First-principles data

| Crystal | Symmetry | Case | observed | Method | Remark | Result |
|---|---|---|---|---|---|---|
| Ti₄NdSr₃O₁₂ | Pm | - | - | r2SCAN+U | - | energy above hull 0.0 meV/atom; states at Fermi level 0.15 per eV per atom; unenhanced Sommerfeld coefficient 7.2 mJ/(mol K²); density 5.49 g/cm³; net moment without 4f moments 1 μB per formula unit |
| U₂MnRb₂Se₆ | C2/m | - | - | r2SCAN+rVV10 | - | energy above hull 31 meV/atom; cohesive energy 4.46 eV/atom; states at Fermi level 0.24 per eV per atom; unenhanced Sommerfeld coefficient 6.2 mJ/(mol K²); density 5.59 g/cm³; formation energy with spin-orbit coupling -1.437 eV/atom |
| Au₂Ti | I4/mmm | - | - | PBEsol+DMFT | - | electronic heat capacity coefficient γ 7.146 mJ/(mol K²) |
| Zn₅Au₇Ca | Imm2 | - | - | r2SCAN meta-GGA | - | energy above hull 11 meV/atom; cohesive energy 2.93 eV/atom; states at Fermi level 0.29 per eV per atom; unenhanced Sommerfeld coefficient 8.7 mJ/(mol K²); density 13.06 g/cm³; formation energy with spin-orbit coupling -0.367 eV/atom |
| Mg₈Sc₂Y | C2/m | - | - | r2SCAN meta-GGA | - | energy above hull 49 meV/atom; cohesive energy 2.36 eV/atom; states at Fermi level 0.67 per eV per atom; unenhanced Sommerfeld coefficient 17.3 mJ/(mol K²); density 2.37 g/cm³ |
| ZnRuY₂B | P4/mmm | - | - | PBEsol+DMFT | - | electronic heat capacity coefficient γ 9.185 mJ/(mol K²) |
| a-Si₀.₁₅Sb₀.₂₁Te₀.₆₄ | - | - | - | r2SCAN+rVV10 | a learned potential made the glass | vibrational entropy at 300 K 5.58 k_B per atom; zero-point energy 23.1 meV/atom |
| AlRu7 | Fm-3m | - | - | PBEsol+DMFT | - | electronic heat capacity coefficient γ 26.984 mJ/(mol K²) |
| RhNi₄La | Cmmm | - | - | r2SCAN meta-GGA | - | energy above hull 6 meV/atom; cohesive energy 4.96 eV/atom; states at Fermi level 0.77 per eV per atom; unenhanced Sommerfeld coefficient 10.86 mJ/(mol K²); density 8.99 g/cm³ |
| CrSrF₅ | C2/c | - | - | r2SCAN+U | - | isochoric heat capacity (50 K) 33.6 J/(mol K); isochoric heat capacity (100 K) 76.3 J/(mol K); isochoric heat capacity (200 K) 125.3 J/(mol K); isochoric heat capacity (298 K) 147.0 J/(mol K); isochoric heat capacity (600 K) 166.6 J/(mol K); isochoric heat capacity (1000 K) 171.5 J/(mol K) |
| CuZrHfSi₄ | Cmcm | - | - | r2SCAN meta-GGA | - | energy above hull 7 meV/atom; cohesive energy 5.50 eV/atom; states at Fermi level 0.25 per eV per atom; unenhanced Sommerfeld coefficient 4.20 mJ/(mol K²); density 6.71 g/cm³; formation energy with spin-orbit coupling -0.558 eV/atom |
| AlHfSi | Cmcm | - | - | r2SCAN meta-GGA | - | energy above hull 63 meV/atom; cohesive energy 5.39 eV/atom; states at Fermi level 0.43 per eV per atom; unenhanced Sommerfeld coefficient 3.06 mJ/(mol K²); density 7.88 g/cm³; formation energy with spin-orbit coupling -0.512 eV/atom |
| HfPt₂Si | Cmcm | - | - | r2SCAN meta-GGA | - | energy above hull 12 meV/atom; cohesive energy 6.69 eV/atom; states at Fermi level 0.34 per eV per atom; unenhanced Sommerfeld coefficient 3.24 mJ/(mol K²); density 15.59 g/cm³; formation energy with spin-orbit coupling -1.079 eV/atom |
| Al₂Ag₄Y₃ | C2/m | - | - | r2SCAN meta-GGA | - | energy above hull 43 meV/atom; cohesive energy 3.82 eV/atom; states at Fermi level 0.58 per eV per atom; unenhanced Sommerfeld coefficient 12.33 mJ/(mol K²); density 6.38 g/cm³ |
| Ni₂Ag₂W | C2/m | - | - | PBEsol+DMFT | - | electronic heat capacity coefficient γ 2.655 mJ/(mol K²) |
| Mg2Cd2SeTe3 | Fmm2 | - | - | DFT (PBEsol) | - | lowest optical phonon at the zone centre (negative if imaginary) 41.57 cm⁻¹; mean electronic relative permittivity 6.799; mean linear thermal expansion coefficient at 300 K 4.007 10⁻⁶/K; mean Grüneisen parameter at 300 K 0.401; heat capacity at constant pressure at 300 K 190.88 J/(mol K); entropy at 298.15 K 336.64 J/(mol K) |
| IrMnHf₂ | Fm3̄m | - | - | PBEsol+DMFT | - | electronic heat capacity coefficient γ 2.148 mJ/(mol K²) |
| HfZrB2 | P4/mmm | - | - | DFT (PBEsol) | - | entropy at 298.15 K 86.32 J/(mol K) |
| Ag₉In₄ with 7 of 36 Ag atoms replaced by Au and 3 of 16 In atoms by Zn | - | - | - | r2SCAN meta-GGA | - | volume change on forming from the elements -5.07 %; heat of formation -0.0970 eV/atom; energy above competing phases 0.029 eV/atom |
| W₇Ta | P4/mmm | - | - | r2SCAN meta-GGA | - | specific heat at 300 K 0.131 J/(g K); electrons part of heat capacity 2.4 J/(mol K) |
| Zn₄AuCu₄ | I4/mmm | - | - | r2SCAN meta-GGA | - | energy above hull 29 meV/atom; cohesive energy 2.87 eV/atom; states at Fermi level 0.26 per eV per atom; unenhanced Sommerfeld coefficient 5.58 mJ/(mol K²); density 10.03 g/cm³; formation energy with spin-orbit coupling -0.106 eV/atom |
| ReW | P4₂/mmc | - | W0.50Re0.50 (alloy, D8b (sigma), P42/mnm): Sommerfeld coefficient = 2.69 mJ/(mol K²) (low-temperature calorimetry) | r2SCAN with the coupling to phonons | - | Sommerfeld coefficient γ in r2SCAN 10.90 mJ/(mol K²) |
| Rh₃LaAs₂ | C2/m | - | - | r2SCAN meta-GGA | - | energy above hull 0.0 meV/atom; cohesive energy 5.29 eV/atom; states at Fermi level 0.34 per eV per atom; unenhanced Sommerfeld coefficient 4.74 mJ/(mol K²); density 9.43 g/cm³ |
| Au₆Cu₂Pt | C2/m | - | - | r2SCAN meta-GGA | - | energy above hull 48 meV/atom; cohesive energy 3.79 eV/atom; states at Fermi level 0.31 per eV per atom; unenhanced Sommerfeld coefficient 6.57 mJ/(mol K²); density 17.39 g/cm³; formation energy with spin-orbit coupling -0.018 eV/atom |
| IrNb₅Ta₆ | Immm | - | - | r2SCAN meta-GGA | - | energy above hull 10 meV/atom; cohesive energy 7.43 eV/atom; states at Fermi level 0.93 per eV per atom; unenhanced Sommerfeld coefficient 26.2 mJ/(mol K²); density 13.74 g/cm³; formation energy with spin-orbit coupling -0.182 eV/atom |
| HfGaSbO₆ | Pna2₁ | - | - | PET-MAD, harmonic, at constant volume, on a structure that the potential relaxed and DFT didn't | - | harmonic heat capacity at 298 K by a learned potential 163.8 J/(mol K) |
| Hf9Mo4B | P63/mmc | - | - | r2SCAN meta-GGA | - | energy above hull 0.0 meV/atom; cohesive energy 6.33 eV/atom; states at Fermi level 0.57 per eV per atom; unenhanced Sommerfeld coefficient 18.9 mJ/(mol K²); density 12.41 g/cm³; formation energy with spin-orbit coupling -0.196 eV/atom |
| Ni₁₄CrAs | P4/mmm | - | - | r2SCAN meta-GGA | - | energy above hull 59 meV/atom; cohesive energy 4.47 eV/atom; states at Fermi level 1.17 per eV per atom; unenhanced Sommerfeld coefficient 44.3 mJ/(mol K²); density 9.07 g/cm³ |
| CuPd₃O | Pm3̄m | - | - | PBEsol+DMFT | - | electronic heat capacity coefficient γ 11.070 mJ/(mol K²) |
| PdNi₃Zr₂HfAs₄ | Pm | - | - | r2SCAN meta-GGA | - | energy above hull 50 meV/atom; cohesive energy 5.13 eV/atom; states at Fermi level 0.13 per eV per atom; unenhanced Sommerfeld coefficient 3.4 mJ/(mol K²); density 8.57 g/cm³; formation energy with spin-orbit coupling -0.833 eV/atom |
| CrIrTe | Cmcm | at 6 GPa | - | PBEsol+DMFT | - | electronic heat capacity coefficient γ 3.471 mJ/(mol K²) |
| BiPd₃ | Pmma | - | - | r2SCAN meta-GGA | - | energy above hull 0.0 meV/atom; cohesive energy 3.89 eV/atom; states at Fermi level 0.43 per eV per atom; unenhanced Sommerfeld coefficient 4.08 mJ/(mol K²); density 12.69 g/cm³; formation energy with spin-orbit coupling -0.180 eV/atom |